DFT results

Crystal	Space group	Functional	Remark	Formation energy [eV/atom]	measured
orthorhombic InN4PZn2	No. 31	r2SCAN+D4	doubtful: it includes the strain energy of another functional's geometry	-0.52	-
Ce2PaHfN4	P2/m	r²SCAN	-	-1.82	-
orthorhombic O12Ti3W2	No. 60	HSE06	-	-2.62	-
monoclinic CrCsP2S6Te	No. 5	r2SCAN+rVV10	-	-0.65	-
smithsonite (zinc(II) carbonate)	No. 167	BEEF-vdW, with its ensemble's spread	-	-1.41	formation enthalpy = -812.78 kJ/mol (298.15 K)
Cs3KS4	Immm	r2SCAN+rVV10	-	-1.09	-
rhombohedral Mg3S5Sr2	No. 166	r²SCAN	-	-1.91	-
triclinic C14H16O3S	No. 2	r2SCAN+rVV10	-	-0.23	-
tetragonal ordered BeGe0.5Si0.5Sb2	No. 82	SCAN	doubtful: it includes the strain energy of another functional's geometry	0.06	-
tetragonal CoGa2Mn	No. 123	r²SCAN	-	-0.18	-
Sr2AuGe	Amm2	PET-OMAD-S (machine-learned potential)	-	-0.63	-
SrTeO4	Pbcn	r²SCAN	-	-1.96	-
monoclinic AsSb2Sc4Se	No. 10	r²SCAN	-	-1.42	-
trirutile nickel tantalate	-	optB86b-vdW	-	-2.52	-
monoclinic Sr3WO6 (tristrontium tungstate)	No. 15	r2SCAN+U	-	-2.98	-
Li6AsO5I	F-43m	r2SCAN+D3(BJ)-ATM	-	-2.00	-